Calculations on Fr2NpS3 (C2/c) with r2SCAN+rVV10 yield a J_s of 0.16 T.
Calculations on I41md NbP(001) on Fm-3m Cs2TeBr6(100) with r2SCAN+rVV10 with HSE06 band edges (remark: this method failed a lab check: a barrier's change between two metals on one substrate) yield a hole Schottky barrier of 1.55 eV.
Calculations on V₄W₄Cr (I4/mmm, tetragonal) with r²SCAN yield a 3d orbital population per V atom (occupied states) of 3.9, a V 3d-band center vs. E_F (occupied states) of -1.41 eV, a 5d orbital population per W atom (occupied states) of 5.0, a W 5d-band center vs. E_F (occupied states) of -2.47 eV, a 3d orbital population per Cr atom (occupied states) of 5.2 and a Cr 3d-band center vs. E_F (occupied states) of -1.99 eV.
Calculations on BaSr₂TiO₅ (Immm, orthorhombic) with r²SCAN yield a Ba RMS displacement per axis at 298 K of 0.098 angstrom, a Sr RMS displacement per axis at 298 K of 0.073 angstrom, a Ti RMS displacement per axis at 298 K of 0.069 angstrom and an O RMS displacement per axis at 298 K of 0.089 angstrom.
With r²SCAN, we obtain for Na2Zn2S3 (C2/c) an energy above the convex hull of 2 meV/atom, a cohesive energy of the solid of 3.12 eV atom⁻¹ and a crystallographic density D_x of 3.19 g/cm^3.
Calculations on Si₂Te (Cmcm, orthorhombic) (at 2 GPa) with r2SCAN+rVV10 yield a unit-cell parameter a of 3.933 angstrom, a unit cell dimension b of 19.75 angstrom, a c of 3.809 angstrom, a crystallographic density D_x of 4.125 g/cm^3, a mean nearest-neighbour (NN) spacing of 2.402 angstrom and a shortest Te–X distance (X in the first shell) of 2.515 angstrom.
Calculations on IrPd (P-6m2, hexagonal) with HSE06 yield a min. optical phonon freq. at Γ (imag. as negative) of 105.7 cm^-1.
Calculations on Fr₂KTlBr₆ (Fm-3m, cubic) with HSE06 yield a theoretical direct gap E_g^dir of 2.58 eV, a theoretical band gap with SOC of 2.48 eV and a theoretical direct band gap with SOC of 2.48 eV.
Calculations on Ti2Ge (I4/mmm) with r²SCAN yield a rigidity modulus of 65.7 GPa, a Young's modulus E of 169 GPa, a Poisson's coefficient ν of 0.28, a crystallographic density D_x of 5.72 g/cm^3, a bulk modulus of 129 GPa and a universal anisotropy index A^U of 2.2.
With HSE06, we obtain for lithium scandium bromide (C2, monoclinic) a theoretical VBM–CBM gap of 4.53 eV.
Calculations on CaSnTeO₆ (P-31c, trigonal) with r²SCAN yield an ε_∞ of 3.35, a lattice contribution to the permittivity ε_latt of 5.64, a n of 1.83, an optical birefringence of 0.173, an optical reflectivity at photon energies below E_g of 0.086 and an electronic polarisability of 12.7 Å³ per formula unit.
Calculations on CsBa8O8 (Cmmm) with r2SCAN+rVV10 yield a cell volume per atom of 26.1 Å³ per atom.